DFT results

orthorhombic Y3LaB24 [Cmmm] by r2SCAN → ΔEf -0.50 eV per atom
tetragonal AgSrO2 [P4/mmm] by r2SCAN → ΔEf -1.66 eV per atom
Cu7GaAl6O14 [R-3] by HSEsol → ΔEf -2.15 eV per atom
Eu6PoO12 [R-3] by r2SCAN → ΔEf -2.74 eV per atom
CaY2Mg2 [Cmcm] by r2SCAN → ΔEf -0.05 eV per atom
C9H11BrN2O4 [P21] by r2SCAN+rVV10 → ΔEf -0.31 eV per atom
orthorhombic Cu4TiHf2Si4 [Immm] by r2SCAN → ΔEf -0.50 eV per atom
ZrSe4 [P21/m] by r2SCAN+rVV10 → ΔEf -0.95 eV per atom